{"compound": "NiPd2Al3", "space_group": "P4/mmm, No. 123", "method": "r2SCAN meta-GGA", "energy above the convex hull [meV per atom]": 34, "cohesive energy [eV/atom]": 4.75, "density of states at the Fermi level [per eV per atom]": 0.33, "γ_band [mJ/(mol K²)]": 4.62, "density [g/cm3]": 7.28}
{"compound": "Ti6HfAl", "space_group": "P-6m2, No. 187", "method": "PBEsol+DMFT", "Sommerfeld coefficient γ [mJ/(mol K²)]": 21.176}
{"compound": "PtNi2Te3Se2S", "space_group": "P1, No. 1", "method": "PBEsol+DMFT", "Sommerfeld coefficient γ [mJ/(mol K²)]": 9.495}
{"compound": "TaMoAsP", "space_group": "Imm2, No. 44", "system": "-0.75% uniaxial strain along [100]", "method": "PBEsol+DMFT", "Sommerfeld coefficient γ [mJ/(mol K²)]": 3.660}
{"compound": "Cs5Eu2F13", "space_group": "C2/m, No. 12", "method": "r2SCAN meta-GGA", "energy above the convex hull [meV per atom]": 10, "cohesive energy [eV/atom]": 4.06, "density of states at the Fermi level [per eV per atom]": 0.49, "γ_band [mJ/(mol K²)]": 23.2, "density [g/cm3]": 4.40}
{"compound": "TiCo2Sn", "space_group": "P4/mmm, No. 123", "system": "-1% biaxial strain in the (001) plane", "method": "PBEsol+DMFT", "Sommerfeld coefficient γ [mJ/(mol K²)]": 21.252}
{"compound": "zircon-type BNbO4", "method": "PET-OMAD-S (machine-learned potential)", "S_298.15 [J/(mol K)]": 68.40}
{"compound": "strontium yttrium oxide (SrY2O4)", "space_group": "Pnma, No. 62", "method": "r²SCAN, quasi-harmonic to first order, at constant pressure, with the electrons' part, if any", "heat capacity at constant pressure at 300 K (r2SCAN) [J/(mol K)]": 148.4}
{"compound": "Sr2TiRuO6", "space_group": "I4/m, No. 87", "method": "r2SCAN meta-GGA", "isochoric heat capacity CV at T = 50 K [J/(mol K)]": 34, "isochoric heat capacity CV at T = 100 K [J/(mol K)]": 90, "isochoric heat capacity CV at T = 200 K [J/(mol K)]": 165, "isochoric heat capacity CV at T = 298 K [J/(mol K)]": 201, "isochoric heat capacity CV at T = 600 K [J/(mol K)]": 235, "isochoric heat capacity CV at T = 1000 K [J/(mol K)]": 244}
{"compound": "Co2Sn13", "space_group": "P-1, No. 2", "method": "PBEsol+DMFT at 600 K with a fixed double counting", "magnetic-ion contribution to the states at the poorer edge of the DMFT gap (0 if there is no gap or a wide band sets it) [%]": 0.00, "electronic heat capacity coefficient by DMFT [mJ/(mol K²)]": 14.7}
{"compound": "Y3ZnSi2", "space_group": "Pnma", "method": "r2SCAN meta-GGA", "energy above the convex hull [meV per atom]": 16, "cohesive energy [eV/atom]": 4.59, "density of states at the Fermi level [per eV per atom]": 0.44, "γ_band [mJ/(mol K²)]": 6.18, "density [g/cm3]": 4.73}
{"compound": "Ta5Ge3", "space_group": "P6_3/mcm, No. 193", "method": "r2SCAN meta-GGA", "energy above the convex hull [meV per atom]": 100, "cohesive energy [eV/atom]": 6.75, "density of states at the Fermi level [per eV per atom]": 0.66, "γ_band [mJ/(mol K²)]": 12.48, "density [g/cm3]": 14.04, "SOC-corrected formation energy [eV/atom]": -0.338}
{"compound": "Sr3SbO6", "space_group": "R-3", "method": "r2SCAN meta-GGA", "energy above the convex hull [meV per atom]": 82, "cohesive energy [eV/atom]": 4.94, "density of states at the Fermi level [per eV per atom]": 0.52, "γ_band [mJ/(mol K²)]": 12.3, "density [g/cm3]": 5.16, "SOC-corrected formation energy [eV/atom]": -2.441}
{"compound": "CoSn(BO3)2", "space_group": "R-3, No. 148", "method": "r²SCAN+U", "isochoric heat capacity CV at T = 50 K [J/(mol K)]": 14, "isochoric heat capacity CV at T = 100 K [J/(mol K)]": 53, "isochoric heat capacity CV at T = 200 K [J/(mol K)]": 116, "isochoric heat capacity CV at T = 298 K [J/(mol K)]": 155, "isochoric heat capacity CV at T = 600 K [J/(mol K)]": 210, "isochoric heat capacity CV at T = 1000 K [J/(mol K)]": 233}
{"compound": "V6WRh", "space_group": "Cmmm", "method": "r2SCAN meta-GGA", "energy above the convex hull [meV per atom]": 18, "cohesive energy [eV/atom]": 5.38, "density of states at the Fermi level [per eV per atom]": 0.79, "γ_band [mJ/(mol K²)]": 14.96, "density [g/cm3]": 9.09, "SOC-corrected formation energy [eV/atom]": -0.198}
{"compound": "MoNi12In3", "space_group": "P4/mmm, No. 123", "method": "r2SCAN meta-GGA", "energy above the convex hull [meV per atom]": 43, "cohesive energy [eV/atom]": 4.35, "density of states at the Fermi level [per eV per atom]": 0.47, "γ_band [mJ/(mol K²)]": 17.9, "density [g/cm3]": 9.63}
{"compound": "copper pyrovanadate (Cu2V2O7)", "space_group": "P-1, No. 2", "method": "r2SCAN meta-GGA", "isochoric heat capacity CV at T = 50 K [J/(mol K)]": 35, "isochoric heat capacity CV at T = 100 K [J/(mol K)]": 90, "isochoric heat capacity CV at T = 200 K [J/(mol K)]": 164, "isochoric heat capacity CV at T = 298 K [J/(mol K)]": 202, "isochoric heat capacity CV at T = 600 K [J/(mol K)]": 250, "isochoric heat capacity CV at T = 1000 K [J/(mol K)]": 264}
{"compound": "NbFeIrAl", "space_group": "F-43m", "method": "PBEsol+DMFT", "Sommerfeld coefficient γ [mJ/(mol K²)]": 42.00}
{"compound": "2H delafossite copper indium oxide (CuInO2)", "method": "r2SCAN meta-GGA", "isochoric heat capacity CV at T = 50 K [J/(mol K)]": 19.6, "isochoric heat capacity CV at T = 100 K [J/(mol K)]": 39.2, "isochoric heat capacity CV at T = 200 K [J/(mol K)]": 66.0, "isochoric heat capacity CV at T = 298 K [J/(mol K)]": 80.0, "isochoric heat capacity CV at T = 600 K [J/(mol K)]": 94.0, "isochoric heat capacity CV at T = 1000 K [J/(mol K)]": 97.6}
{"compound": "tetragonal BaNi2As2", "space_group": "I4/mmm, No. 139", "method": "r2SCAN meta-GGA", "vibrational contribution to the entropy at 50 K [J/(mol K)]": 30.0, "vibrational contribution to the entropy at 100 K [J/(mol K)]": 77.5, "vibrational contribution to the entropy at 200 K [J/(mol K)]": 148.0, "vibrational contribution to the entropy at 298 K [J/(mol K)]": 194.5, "vibrational contribution to the entropy at 600 K [J/(mol K)]": 279.5, "vibrational contribution to the entropy at 1000 K [J/(mol K)]": 342.5}
{"compound": "Ca6Au5P", "space_group": "Immm", "method": "r2SCAN meta-GGA", "energy above the convex hull [meV per atom]": 49, "cohesive energy [eV/atom]": 3.65, "density of states at the Fermi level [per eV per atom]": 0.41, "γ_band [mJ/(mol K²)]": 11.6, "density [g/cm3]": 7.51, "SOC-corrected formation energy [eV/atom]": -0.894}
{"compound": "Y3Au3Bi4", "space_group": "I-43d, No. 220", "method": "r²SCAN+rVV10", "vibrational contribution to the entropy at 50 K [J/(mol K)]": 89, "vibrational contribution to the entropy at 100 K [J/(mol K)]": 213, "vibrational contribution to the entropy at 200 K [J/(mol K)]": 370, "vibrational contribution to the entropy at 298 K [J/(mol K)]": 467, "vibrational contribution to the entropy at 600 K [J/(mol K)]": 639, "vibrational contribution to the entropy at 1000 K [J/(mol K)]": 766}
{"compound": "CsErZnSe3", "space_group": "Cmcm, No. 63", "method": "r²SCAN+rVV10", "isochoric heat capacity CV at T = 50 K [J/(mol K)]": 67.8, "isochoric heat capacity CV at T = 100 K [J/(mol K)]": 114.6, "isochoric heat capacity CV at T = 200 K [J/(mol K)]": 138.6, "isochoric heat capacity CV at T = 298 K [J/(mol K)]": 144.6, "isochoric heat capacity CV at T = 600 K [J/(mol K)]": 148.2, "isochoric heat capacity CV at T = 1000 K [J/(mol K)]": 149.4}
{"compound": "RbPbI3", "space_group": "Pnma", "method": "r²SCAN+rVV10", "isochoric heat capacity CV at T = 50 K [J/(mol K)]": 95.0, "isochoric heat capacity CV at T = 100 K [J/(mol K)]": 115.5, "isochoric heat capacity CV at T = 200 K [J/(mol K)]": 122.5, "isochoric heat capacity CV at T = 298 K [J/(mol K)]": 123.5, "isochoric heat capacity CV at T = 600 K [J/(mol K)]": 124.5, "isochoric heat capacity CV at T = 1000 K [J/(mol K)]": 124.5}
{"compound": "SrRhN", "space_group": "P4_2/mmc, No. 131", "method": "r2SCAN meta-GGA", "energy above the convex hull [meV per atom]": 0.0, "cohesive energy [eV/atom]": 4.67, "density of states at the Fermi level [per eV per atom]": 0.36, "γ_band [mJ/(mol K²)]": 2.55, "density [g/cm3]": 6.16}
{"compound": "Sc6Pd2Si", "space_group": "P-62m, No. 189", "method": "r2SCAN meta-GGA", "energy above the convex hull [meV per atom]": 92, "cohesive energy [eV/atom]": 4.70, "density of states at the Fermi level [per eV per atom]": 0.48, "γ_band [mJ/(mol K²)]": 10.08, "density [g/cm3]": 4.59}
{"compound": "Nb2V3Mn", "space_group": "P6_3/mmc, No. 194", "method": "r2SCAN meta-GGA", "energy above the convex hull [meV per atom]": 16, "cohesive energy [eV/atom]": 5.11, "density of states at the Fermi level [per eV per atom]": 0.51, "γ_band [mJ/(mol K²)]": 7.20, "density [g/cm3]": 7.40}
{"compound": "a-HfO2-TiO2 (molar ratio 71:29)", "method": "r²SCAN+rVV10", "remark": "a learned potential made the glass", "S_vib(300 K) [k_B per atom]": 2.32, "E_ZPE [meV per atom]": 70.1}
{"compound": "Cu6InSn", "space_group": "Pmm2, No. 25", "method": "r2SCAN meta-GGA", "energy above the convex hull [meV per atom]": 26, "cohesive energy [eV/atom]": 3.62, "density of states at the Fermi level [per eV per atom]": 0.27, "γ_band [mJ/(mol K²)]": 5.12, "density [g/cm3]": 9.17, "SOC-corrected formation energy [eV/atom]": 0.010}
{"compound": "Na6Mg2(CO3)4(SO4)", "space_group": "Fd-3, No. 203", "method": "r2SCAN meta-GGA", "isochoric heat capacity CV at T = 50 K [J/(mol K)]": 78, "isochoric heat capacity CV at T = 100 K [J/(mol K)]": 232, "isochoric heat capacity CV at T = 200 K [J/(mol K)]": 394, "isochoric heat capacity CV at T = 298 K [J/(mol K)]": 481, "isochoric heat capacity CV at T = 600 K [J/(mol K)]": 615, "isochoric heat capacity CV at T = 1000 K [J/(mol K)]": 676}
{"compound": "Th5PSe4", "space_group": "I4/mmm", "method": "r²SCAN+rVV10", "energy above the convex hull [meV per atom]": 18, "cohesive energy [eV/atom]": 6.36, "density of states at the Fermi level [per eV per atom]": 0.64, "γ_band [mJ/(mol K²)]": 15.0, "density [g/cm3]": 9.71, "SOC-corrected formation energy [eV/atom]": -1.741}
{"compound": "Rh2In2Sn", "space_group": "P4/mbm, No. 127", "method": "r2SCAN meta-GGA", "energy above the convex hull [meV per atom]": 129, "cohesive energy [eV/atom]": 4.15, "density of states at the Fermi level [per eV per atom]": 0.41, "γ_band [mJ/(mol K²)]": 4.85, "density [g/cm3]": 9.86, "SOC-corrected formation energy [eV/atom]": -0.357}